## C2H4N5NaO6 (C2/c)
r2SCAN+rVV10 results
energy above hull (E_hull): 491 meV/atom
E_coh per atom: 4.24 eV atom⁻¹
ρ_calc: 1.87 g cm⁻³

## LaScGa2 (P4/mmm, #123), substitutional lithium on the gallium site, 12.5% Li
HSE06 results
N(E) within ~0.4 eV of EF: 0.444 states/eV per atom